formula & symmetry & method & result \\
\hline
Gd2Cu2In & P4/mbm & HSE12s & volume of the conventional unit cell 224.1 Å³; number of atoms in the cell 10 \\
CHf2Si & No. 166 & PET-OMAD-S (machine-learned potential) & volume of the conventional unit cell (hexagonal axes) 183.2 Å³; number of formula units Z 3 \\
Ag2Au3Ge & No. 11 & DFT-r2SCAN & unit cell volume 211.7 Å³; number of atoms in the cell 12; volume per atom 17.64 Å³ \\
PbS6Se & No. 5 & DFT-PBE & unit cell volume (16 atoms) 490.4 Å³ \\
Nb3MoC3H & P4/mmm & DFT-r2SCAN & unit cell volume (8 atoms) 85.92 Å³ \\
ZnSe (zinc selenide) & No. 160 & DFT-PBEsol & unit cell volume (hexagonal axes, 18 atoms) 402.4 Å³; volume per atom 22.36 Å³ \\
BiSi3Sn3 & No. 1 & DFT-r2SCAN & volume of the unit cell 2060 Å³; number of atoms in the cell 70 \\
Al2Ni3Si & No. 123 & BEEF-vdW & conventional cell volume (6 atoms) 71.07 Å³; volume per atom 11.85 Å³ \\
BCSc & No. 194 & DFT-r2SCAN & cell volume V 53.58 Å³; number of formula units Z 2 \\
Ir4NiRu4 & No. 139 & DFT-r2SCAN & volume of the conventional unit cell (Z = 2) 243.9 Å³ \\
CoRh2Te2 & Ibam & DFT-r2SCAN & unit cell volume 346.8 Å³; number of formula units Z 4; volume per atom 17.34 Å³ \\
At3Ga & No. 12 & rVV10 & cell volume V (16 atoms) 635.7 Å³; volume per atom 39.73 Å³ \\
GaInO3 & No. 167 & MACE-MPA-0 (machine-learned potential) & conventional cell volume (hexagonal axes) 335.9 Å³; number of atoms in the cell 30 \\
GaAl4BP6 & Cm & DFT-r2SCAN & unit cell volume (Z = 2) 454.6 Å³ \\
ScSiY & No. 139 & DFT-PBEsol & conventional cell volume 264.8 Å³; number of atoms in the cell 12; volume per atom 22.07 Å³ \\
InBr & Cmcm & vdW-DF-cx & volume of the unit cell (8 atoms) 246.0 Å³ \\
Ag4MnNi3O8 & No. 166 & PBE+U & unit-cell volume (hexagonal axes) 538.1 Å³; number of formula units Z 3 \\
AgAl2Ga4HgY2 & No. 21 & PET-OMat-S (machine-learned potential) & unit-cell volume (20 atoms) 397.5 Å³; volume per atom 19.87 Å³ \\
NbPdAl & P63/mmc & DFT-HSE06 & unit cell volume (6 atoms) 93.97 Å³ \\
C4H10N2S4 & No. 14 & vdW-DF-cx & volume of the unit cell 474.9 Å³; number of formula units Z 2 \\
MgSnO3 & I4/mcm & rigid-ion Morse (force field) & unit cell volume (Z = 4) 238.7 Å³ \\
AcBeF6K & No. 11 & DFT-r2SCAN & cell volume V (18 atoms) 275.8 Å³ \\
In3Se2S2 & Imma & DFT-HSE06 & volume of the unit cell 719.5 Å³; number of atoms in the cell 28 \\
FeB-type hafnium monosilicide & - & DFT-r2SCAN & cell volume 135.1 Å³; number of formula units Z 4 \\